First-principles data

monoclinic FInMoO4 (C2/m) by r2SCAN meta-GGA => hole mass along the b-axis 3.5 mₑ, effective mass of holes at 11° to the c-axis 7.3 mₑ, mh* (11° from a*) 8.3 mₑ